Calculated properties

Sr2PtGa3Al4 in P-4m2; DFT (r2SCAN) (remark: metallic, and in good metals electrons carry most of the heat); longitudinal speed of sound: 4.41 km s⁻¹; average speed of sound: 2.57 km s⁻¹; Debye temp.: 279 K; minimum lattice thermal conductivity: 0.67 W/mK